| compound | symmetry | method | remark | energy liberated by reaction with solid H2O [eV per molecule] |
|---|---|---|---|---|
| U3P3S | Cc | DFT (r2SCAN) | the crystal is unstable | 2.12 |